Computed values

compound, space group, system, theory, remark, result
gamma0-Li2MgSiO4, -, temp. 300 K, r2SCAN, -, frequency below which heat is carried in 100 nm grains (50%) 106 cm-1; frequency below which heat is carried in 100 nm grains (90%) 227 cm-1
Mg4SnSe2Te3, R3m, +2% biaxial strain in the (0001) plane, HSE06, -, calculated band gap 0.39 eV
Gd2CoGa8, P4/mmm, -, r2SCAN, -, bulk modulus 84 GPa
TiTe3, P2_1/m, -, LDA, doubtful: it includes the strain energy of another functional's geometry, energy of formation -0.51 eV per atom